Calculated properties

Na2Sr6Rh in Fm-3m, #225 / DFT (r2SCAN) / main component Vzz of the EFG tensor at Na: 0.00 ×10²¹ V/m² / main component Vzz of the EFG tensor at Sr: -3.76 ×10²¹ V/m² / Sr quadrupolar asymmetry parameter ηQ: 0.00 / magnitude of CQ(Sr): 27.7 MHz / highest nuclear quadrupole resonance frequency of strontium: 4.62 MHz / main component Vzz of the EFG tensor at Rh: 0.00 ×10²¹ V/m²
BaCaMg17 in R3m, #160 / DFT (r2SCAN) / main component Vzz of the EFG tensor at Ba: 0.00 ×10²¹ V/m² / main component Vzz of the EFG tensor at Ca: 0.05 ×10²¹ V/m² / Ca quadrupolar asymmetry parameter ηQ: 0.00 / magnitude of CQ(Ca): 0.051 MHz / highest nuclear quadrupole resonance frequency of calcium: 0.011 MHz